NiAu2Zn in P4/mmm was studied in r2SCAN (remark: metallic, and in good metals electrons carry most of the heat), where its B/G ratio equals 3.46, its longitudinal sound velocity v_L equals 3.91 km s⁻¹, its v_t equals 1.79 km s⁻¹, its average sound velocity equals 2.01 km s⁻¹, its Θ_D equals 245 K and its minimum lattice thermal conductivity equals 0.69 W/(m K).

CsSrNbS4 in P21/m was studied in r2SCAN+rVV10 (remark: elastically unstable), where its density equals 3.39 g/cm3.

Zn0.625Cd0.375Se/Hg0.1875Zn0.8125Se on GaAs(001) was studied in HSE06 with spin–orbit coupling, where its conduction band offset ΔE_c (positive if lower in Zn0.625Cd0.375Se) equals -0.072 eV, its valence band offset ΔE_v (positive if lower in Hg0.1875Zn0.8125Se) equals -0.090 eV, its calculated E_g(Zn0.625Cd0.375Se) equals 1.821 eV and its calculated E_g(Hg0.1875Zn0.8125Se) equals 1.659 eV.

Within TASK, ordered Cd0.5Hg0.5Se in R3m is found to have a calculated bandgap of 0.4 eV.